Task: estimate the r2SCAN+rVV10 result for Zn2SnN3 (space group #36).
Answer: ωp,a 2.17 eV, intraband plasma frequency for b-axis polarisation 2.76 eV, plasma frequency for light polarized along c 3.33 eV and maximum plasma frequency over all directions 3.33 eV